DFT results

Task: estimate the r2SCAN result for PdAu2 (space group Cmmm, orthorhombic).
Answer: atomic volume 16.7 Å3/atom

Task: estimate the r²SCAN + spin-orbit coupling result for electrons in Bi2Cu2O2TeSe (space group P4mm) (remark: The undoped crystal's own electrons and holes change the coefficient by 10 μV/K or more up to 10¹⁹ per cm³ at 300 K, up to 10²⁰ at 600 K and up to 10²⁰ at 900 K, and the second set's often at heavier doping and lower temperature too. Those values, of which some even have their sign reversed, hang on the gap, and on giving electrons and holes the same relaxation time. r2SCAN can close a real gap. HSE06 gives these bands a gap of 0.24 eV).
Answer: 600 K Seebeck coefficient when doped to 1e+18 carriers per cubic centimeter 10 μV/K, 600 K Seebeck coefficient when doped to 1e+19 carriers per cubic centimeter -1 μV/K, 600 K Seebeck coefficient when doped to 1e+20 carriers per cubic centimeter -76 μV/K and 600 K Seebeck coefficient when doped to 1e+21 carriers per cubic centimeter -73 μV/K

Q: What does r²SCAN+U give for In2AlMoO6 (space group R3, rhombohedral) (300 K)?
A: The heat-carrier mean free path (median) is 110 nm, the median group velocity vg of the heat carriers is 3.6 km/s and the median τph (heat carriers) is 24 ps.

Task: estimate the PBEsol result for RbAlBr5Cl (space group P1, triclinic).
Answer: E_form -1.25 eV atom⁻¹

Q: What does r2SCAN give for Ti5TaSn2 (space group I4/mmm, tetragonal)?
A: The local magnetic moment on Ta is -0.15 μB.

Task: estimate the r²SCAN+rVV10 result for rocksalt HoBi.
Answer: density of states at the Fermi level with spin-orbit coupling 0.15 per eV per atom

Q: What does r²SCAN with HSE06 band edges give for the point defect Mg_Ga in SrGa2O4 (space group P21/c, monoclinic) (4e (0.3, 0.59, 0.89)) (remark: further charges may be stable)?
A: The zero-phonon line energy E_ZPL for capture of an electron by the defect with charge 0 is 3.46 eV, the Franck-Condon shift dFC for capture of an electron by a center of charge 0 is 1.67 eV, the average phonon energy ⟨ħω⟩ for electron trapping at a defect of charge 0 is 48 meV, the lower limit of the Huang-Rhys parameter for electron capture at q = 0 is 34.7, the classical ΔEb for nonradiative electron capture at charge 0 is 0.48 eV and the vertical emission energy for radiative electron capture by the 0 state is 1.79 eV.

Q: What does r2SCAN give for the (103) surface of HfTi2N2 (space group Immm)?
A: The WF is 3.23 eV.